Computed values

ScPd5Si (space group P4/mmm)
functional: DFT (r2SCAN)
σ_abs/V for a small spherical nanoparticle in water at λ = 400–700 nm: 11 μm²/μm³
σ_abs/V for a small spherical nanoparticle in water at λ = 700–1350 nm: 3.1 μm²/μm³

CrMnRh2 (space group P4/mmm)
functional: DFT (r2SCAN)
σ_abs/V for a small spherical nanoparticle in water at λ = 400–700 nm: 8.9 μm²/μm³
σ_abs/V for a small spherical nanoparticle in water at λ = 700–1350 nm: 4.0 μm²/μm³

Ti3AlN (space group Cmcm)
functional: DFT (r2SCAN)
σ_abs/V for a small spherical nanoparticle in water at λ = 400–700 nm: 15 μm²/μm³
σ_abs/V for a small spherical nanoparticle in water at λ = 700–1350 nm: 5.3 μm²/μm³

RhGa2Ge (space group Cmcm)
functional: DFT (r2SCAN)
σ_abs/V for a small spherical nanoparticle in water at λ = 400–700 nm: 11 μm²/μm³
σ_abs/V for a small spherical nanoparticle in water at λ = 700–1350 nm: 3.0 μm²/μm³

Zr3TaN2 (space group Cmcm)
functional: DFT (r2SCAN)
σ_abs/V for a small spherical nanoparticle in water at λ = 400–700 nm: 15 μm²/μm³
σ_abs/V for a small spherical nanoparticle in water at λ = 700–1350 nm: 7.3 μm²/μm³

Sc3Zn2Si3 (space group Cmcm)
functional: DFT (r2SCAN)
σ_abs/V for a small spherical nanoparticle in water at λ = 400–700 nm: 13 μm²/μm³
σ_abs/V for a small spherical nanoparticle in water at λ = 700–1350 nm: 6.3 μm²/μm³

Sr2Cu4AsP3 (space group P-4m2)
functional: DFT (r2SCAN)
σ_abs/V for a small spherical nanoparticle in water at λ = 400–700 nm: 15 μm²/μm³
σ_abs/V for a small spherical nanoparticle in water at λ = 700–1350 nm: 10 μm²/μm³

SrFeAl9 (space group P63/mmc)
functional: DFT (r2SCAN)
σ_abs/V for a small spherical nanoparticle in water at λ = 400–700 nm: 9.1 μm²/μm³
σ_abs/V for a small spherical nanoparticle in water at λ = 700–1350 nm: 3.4 μm²/μm³

BaMnRuAs2 (space group I-4m2)
functional: DFT (r2SCAN)
σ_abs/V for a small spherical nanoparticle in water at λ = 400–700 nm: 17 μm²/μm³
σ_abs/V for a small spherical nanoparticle in water at λ = 700–1350 nm: 7.2 μm²/μm³

Ba2InPbP (space group P2_1/m)
functional: r2SCAN+rVV10
σ_abs/V for a small spherical nanoparticle in water at λ = 400–700 nm: 17 μm²/μm³
σ_abs/V for a small spherical nanoparticle in water at λ = 700–1350 nm: 4.2 μm²/μm³

LaSbSe (space group P4/nmm)
functional: r2SCAN+rVV10
σ_abs/V for a small spherical nanoparticle in water at λ = 400–700 nm: 20 μm²/μm³

BaCu2Al (space group P6_3/mmc)
functional: DFT (r2SCAN)
σ_abs/V for a small spherical nanoparticle in water at λ = 400–700 nm: 35 μm²/μm³
σ_abs/V for a small spherical nanoparticle in water at λ = 700–1350 nm: 5.6 μm²/μm³

ZrNb2 (space group P6_3/mmc)
functional: DFT (r2SCAN)
σ_abs/V for a small spherical nanoparticle in water at λ = 400–700 nm: 9.9 μm²/μm³
σ_abs/V for a small spherical nanoparticle in water at λ = 700–1350 nm: 3.5 μm²/μm³

Cu4In (space group Imma)
functional: DFT (r2SCAN)
σ_abs/V for a small spherical nanoparticle in water at λ = 400–700 nm: 25 μm²/μm³
σ_abs/V for a small spherical nanoparticle in water at λ = 700–1350 nm: 1.9 μm²/μm³

V4C3As (space group P6_3/mmc)
functional: DFT (r2SCAN)
σ_abs/V for a small spherical nanoparticle in water at λ = 400–700 nm: 15 μm²/μm³
σ_abs/V for a small spherical nanoparticle in water at λ = 700–1350 nm: 3.5 μm²/μm³

Ir2HfGa (space group I4/mmm)
functional: DFT (r2SCAN)
σ_abs/V for a small spherical nanoparticle in water at λ = 400–700 nm: 12 μm²/μm³
σ_abs/V for a small spherical nanoparticle in water at λ = 700–1350 nm: 1.9 μm²/μm³

CaZn12 (space group I4/mmm)
functional: DFT (r2SCAN)
σ_abs/V for a small spherical nanoparticle in water at λ = 400–700 nm: 8.3 μm²/μm³
σ_abs/V for a small spherical nanoparticle in water at λ = 700–1350 nm: 2.9 μm²/μm³

NiIrSn4 (space group P4/mmm)
functional: DFT (r2SCAN)
σ_abs/V for a small spherical nanoparticle in water at λ = 400–700 nm: 15 μm²/μm³
σ_abs/V for a small spherical nanoparticle in water at λ = 700–1350 nm: 6.0 μm²/μm³

RhPtBi2 (space group P-3m1)
functional: DFT (r2SCAN)
σ_abs/V for a small spherical nanoparticle in water at λ = 400–700 nm: 17 μm²/μm³
σ_abs/V for a small spherical nanoparticle in water at λ = 700–1350 nm: 3.4 μm²/μm³

CoPt2Cu (space group R-3m)
functional: DFT (r2SCAN)
σ_abs/V for a small spherical nanoparticle in water at λ = 400–700 nm: 15 μm²/μm³
σ_abs/V for a small spherical nanoparticle in water at λ = 700–1350 nm: 3.2 μm²/μm³

ScTe5 (space group Cm)
functional: r2SCAN+rVV10
σ_abs/V for a small spherical nanoparticle in water at λ = 400–700 nm: 12 μm²/μm³
σ_abs/V for a small spherical nanoparticle in water at λ = 700–1350 nm: 5.5 μm²/μm³

ZrTe2 (space group C2/m)
functional: r2SCAN+rVV10
σ_abs/V for a small spherical nanoparticle in water at λ = 400–700 nm: 8.9 μm²/μm³
σ_abs/V for a small spherical nanoparticle in water at λ = 700–1350 nm: 4.3 μm²/μm³

MgZr4Ir5 (space group P4/mmm)
functional: DFT (r2SCAN)
σ_abs/V for a small spherical nanoparticle in water at λ = 400–700 nm: 15 μm²/μm³
σ_abs/V for a small spherical nanoparticle in water at λ = 700–1350 nm: 5.2 μm²/μm³

C15 LaOs2 (space group Fd-3m)
functional: DFT (r2SCAN)
σ_abs/V for a small spherical nanoparticle in water at λ = 400–700 nm: 12 μm²/μm³
σ_abs/V for a small spherical nanoparticle in water at λ = 700–1350 nm: 2.2 μm²/μm³